| Crystal | Symmetry | System | Functional | Remark | Result |
|---|---|---|---|---|---|
| ZnGa<sub>2</sub>Se<sub>2</sub>Te<sub>2</sub> | P1, #1 | - | r2SCAN | - | hole mass (harmonic mean over directions) 0.296 m_e; highest zone-centre vibration of the computed cell 236.9 cm⁻¹ |
| YSc<sub>2</sub>Al | P4/mmm, #123 | - | r2SCAN | - | permittivity at 633 nm (ε1) -8.3; permittivity at 633 nm (ε2) 15 |
| Sc on c-BN(001) | - | - | r2SCAN | - | interface energy 0.57 J/m² |
| Ruddlesden–Popper SrLa<sub>2</sub>Fe<sub>2</sub>O<sub>7</sub> | I4/mmm, #139 | - | r²SCAN+U | - | electrons per atom (filled shells, O 2p) 5.0; band centre from the valence band top (filled shells, O 2p) -2.43 eV |
| RbInNpCl6 | P42nm | - | r²SCAN+rVV10 shifted to the HSE06 gap | - | refractive index at long wavelengths 1.79; electronic permittivity 3.22; refractive index at 589 nm 1.93; birefringence at long wavelengths 0.030; birefringence at 589 nm 0.045; onset of direct absorption at 1 per μm 2.42 eV |
| NaLuBi<sub>2</sub>O<sub>6</sub> | R3, #146 | - | PBEsol | - | electron effective mass 0.54 m_e |
| Tl<sub>3</sub>GdI<sub>6</sub> | C2, #5 | - | r²SCAN+rVV10 | - | sizes of spin moments (with spin-orbit coupling, Gd) 6.99 μB; net spin moment (with spin-orbit coupling) 6.98 μB per formula unit |
| GeP | R-3m | - | WC | - | density of states within about 0.2 eV of the Fermi level 0.062 states/eV per atom |
| SiC(110) [F-43m] with a tetragonal Ga<sub>2</sub>AsP(112) [zincblende (110)] overlayer | - | - | r²SCAN+rVV10 | - | work of separation 2.34 J/m²; shortest distance across 1.98 Å; interface dipole -0.439 eV |
| Sr<sub>3</sub>Rh<sub>4</sub>Bi<sub>4</sub> | I-42m, #121 | Cu<sub>Rh</sub>, sublattice concentration 1/12 | r2SCAN | - | density of states within about 0.4 eV of the Fermi level 0.629 states/eV per atom; spin polarisation near the Fermi level 10.97 %; net spin moment of the cell 4.192 μB; largest spin moment on one atom 0.411 μB |
| HfSiO4 | I41/amd | - | r2SCAN | - | Fröhlich coupling α of the electrons 4.78; binding of the electrons' large polaron 395.7 meV; Fröhlich coupling α of the holes 4.22; binding of the holes' large polaron 346.1 meV; electronic permittivity behind the polarons 3.71; static permittivity behind the polarons 11.6 |
| Ag<sub>2</sub>HgGeSe<sub>2</sub>Te<sub>2</sub> | P1, #1 | ordering with P1 symmetry, 50% of pairs unlike | HSE06 | doubtful: it includes the strain energy of another functional's geometry | energy relative to the C2 order 61.64 meV/atom |
| CoPaTe<sub>2</sub> | R3m, #160 | - | r²SCAN+rVV10 | - | effective density of valence states at 300 K 6.2e+20 per cm³; distance to the next valence band of its spin 0.51 eV; distance to the valence top of the other spin 0.19 eV |
| K<sub>3</sub>YPu<sub>2</sub>O<sub>9</sub> | P-3m1, #164 | - | HSE06 | - | calculated band gap 2.37 eV |
| alpha-YSF | P4/nmm | (100) surface, 3.7 Å film | HSE06+BSE | - | binding energy of the lowest direct exciton 2.321 eV; energy of the lowest bright exciton 2.152 eV |
| SrZn<sub>12</sub> | Fm-3c, #226 | (3 3 1) facet | r2SCAN | - | surface energy 1.14 J/m2 |
| Hg<sub>3</sub>BeS<sub>2</sub>Se<sub>2</sub> | Cmm2, #35 | - | TM | doubtful: it includes the strain energy of another functional's geometry | formation energy -0.29 eV/atom |
| Na1 Nb1 Rb2 Te4 | I-42m | - | HSE06 | - | calculated least direct gap 1.56 eV; calculated band gap with spin-orbit coupling 1.41 eV; calculated least direct gap with spin-orbit coupling 1.41 eV |
| TlCuZrSe<sub>3</sub> | Cmcm, #63 | - | r2SCAN | - | formation energy -1.03 eV/atom |
| melt-quenched amorphous Nb<sub>0.5</sub>Hf<sub>0.25</sub>La<sub>0.25</sub>O<sub>2.125</sub> | - | - | r²SCAN+rVV10 | a learned potential made the glass | electronic dielectric constant 4.42; static dielectric constant 22.8 |
| SrAgFe<sub>2</sub>Cl<sub>8</sub> | C2/m, #12 | - | r²SCAN+U+rVV10 | - | field gradient Vzz (Sr) -3.81 ×10²¹ V/m²; field gradient's asymmetry (Sr) 0.30; quadrupole coupling size (Sr) 28.1 MHz; highest NQR line (Sr) 4.65 MHz |
| La<sub>3</sub>Ir<sub>2</sub> | R-3c, #167 | - | r2SCAN | - | states at Fermi level with spin-orbit coupling 0.44 per eV per atom; cohesive energy with spin-orbit coupling 5.55 eV/atom |
| Sn4PbSe5 | I4/m | at 4 GPa | LDA | - | volume 24.5 Å³/atom |
| SrAu<sub>5</sub>Al<sub>2</sub>As | I4mm, #107 | - | r2SCAN | - | density 11.34 g/cm³; energy above competing phases 101 meV/atom; cohesive energy 3.69 eV/atom; states at Fermi level 0.25 per eV per atom |